DFT results

Pd₄Au₅Ga (C2/m) / r2SCAN meta-GGA / mean Bader charge (Pd): -0.04 e / mean Bader charge (Au): -0.12 e / mean Bader charge (Ga): 0.74 e